Simulation summary

Crystal, Symmetry, Theory, "Volume of the unit cell (hexagonal axes, Z = 3) [Å³]"
CsCuCo₂Cl₈, "R3̄, no. 148", r²SCAN+U+rVV10, 883.1